First-principles data

crystal; space group; system; method; remark; result; expt.
PtV3Zr2; P6_3/mmc; -; r2SCAN; -; "unit-cell edge length a 5.122 Å; unit cell dimension c 8.762 Å"; -
BaGd2NiO5; Immm; at 300 K; r²SCAN+U; -; "κL,a 3.6 W/mK; lattice thermal conductivity along the b axis 2.9 W/mK; LTC along the c-axis 2.3 W/mK"; -
Al3CoTi2; R-3m; 8 GPa; SevenNet-l3i5 (machine-learned potential); -; min. optical phonon freq. at Γ (imag. as negative) 62.35 cm-1; -
Bi2Ca6AsP; P2_1/c; Ca-site Co (CoCa), at (0.14, 0.04, 0.25) on a 4e lattice site; r²SCAN+rVV10 with HSE06 band edges; -; FWHM at 300 K of the luminescence from hole capture by a centre of charge -1 0.28 eV; -
HfMgN2; Pnma; absolute temperature 300 K; r2SCAN; -; "intragrain lattice thermal conductivity along a for a grain size of 100 nm 7.3 W/mK; grain-interior phonon thermal conductivity parallel to b at 100 nm grain size 16 W/mK; phonon thermal conductivity in the c direction inside one 100 nm grain 5.2 W/mK"; -
EuFr2Cl4; I4/mmm; -; r²SCAN+rVV10; -; Eu atomic magnetic moment μ(Eu) 6.83 Bohr magnetons; -
SiS2; P3221; at 3 GPa; r2SCAN; -; "min. optical phonon freq. at Γ (imag. as negative) 75.60 cm-1; average high-frequency dielectric constant 5.718; polarization-averaged long-wavelength refractive index 2.391; extraordinary minus ordinary refractive index 0.130"; -
K6OBr4; R-3c; -; r²SCAN+rVV10; -; "energy above the convex hull 0.0 meV atom⁻¹; E_coh per atom 3.08 eV atom⁻¹; density ρ 2.75 g/cc"; -
Pd3FeLi2; P4/mmm; -; r2SCAN; -; "density ρ 8.06 g/cc; signed distance to the hull of all other phases (positive above) 19 meV atom⁻¹; E_coh per atom 3.67 eV atom⁻¹; electronic density of states at the Fermi level N(EF) 0.41 per eV per atom"; -
ordered Nb0.5Ta0.5; Cmmm; -; vdW-DF-cx; -; "D(E) averaged from about 0.2 eV below to about 0.2 eV above EF 1.444 states/eV per atom; average band velocity magnitude at EF 5.278 10⁵ m/s"; -
CrCoF6; P-1; absolute temperature 300 K; r²SCAN+U; -; "phonon thermal conductivity 9.8 W/mK; lattice thermal conductivity κl in the absence of isotopic disorder 9.8 W/mK; κ_lat (grain size 100 nm) 7.4 W/mK; thermal diffusivity of the lattice 3.4 mm²/s; constant-volume volumetric heat capacity ρc_v 2.91 MJ/(m³ K); heat-capacity-weighted anharmonic phonon linewidth as a percentage of frequency 2.0"; -
Ti5NbMn4; P4/mmm; -; r2SCAN; -; "d ln μ/d ln V of the magnetic moment μ 5.26; modulus of hydrostatic compression 109 GPa"; -
Fe3N; P-6m2; -; HSE06; -; magnetization M 1.71 μ_B/atom; Fe3N (P6322): saturation moment per atom = 1.51 μB (average per Fe atom)
SnS2/MoS2 bilayer; -; -; r²SCAN+rVV10; -; "binding energy per unit area 14.9 meV/Å²; interlayer distance 3.42 Å; interface dipole -0.0369 eV"; -
ordered Hf0.75Ti0.25Fe2; R3m; -; r2SCAN; -; bulk elastic modulus 152 GPa; -
NbRb2Cl6; I4/mmm; -; r²SCAN+rVV10; -; "average Bader volume of Rb 27.1 Å3; average Bader volume of Nb 11.9 Å3; average Bader volume of Cl 30.1 Å3"; -
YScPt2Ga4; Amm2; -; r2SCAN; -; calculated SOC-corrected band gap 0.00 eV; -
Y6Ag5Au; Cmmm; -; r2SCAN; -; "L* (CIELAB colour) 70; CIE a* 7; CIELAB yellow-blue coordinate b* 10; C*ab 12"; -
alpha-CoI2; P-3m1; -; LDA; -; magnetization M 0.33 μ_B/atom; -
BiCdS2Br; C2/m; holes; r²SCAN + spin-orbit coupling; -; "600 K Seebeck coefficient when doped to 1e+18 carriers per cubic centimeter 715 μV/K; 600 K Seebeck coefficient when doped to 1e+19 carriers per cubic centimeter 518 μV/K; 600 K Seebeck coefficient when doped to 1e+20 carriers per cubic centimeter 325 μV/K; 600 K Seebeck coefficient when doped to 1e+21 carriers per cubic centimeter 151 μV/K"; -
SnMgAg2Se4; I-42m; -; r²SCAN+rVV10 and r²SCAN; signs depend on the cell's orientation; "piezoelectric coefficient e14 -0.24 C m⁻²; piezoelectric coefficient e36 -0.22 C m⁻²"; -
Ga4Ag4Mg3; C2/m; -; r2SCAN; -; elastic modulus c46 1.6 GPa; -
gamma-SeO2; Pmc2_1; -; r²SCAN and r²SCAN+rVV10; -; "largest linear electro-optic coefficient 11.4 pm/V; maximum electro-optic figure of merit n³r 88.4 pm/V; max. EO figure of merit n³r/εr (εr parallel to the field) 9.62 pm/V"; -
CuLuTe2; P3m1; (01-13) surface; r2SCAN; -; surface energy 0.32 J/m^2; -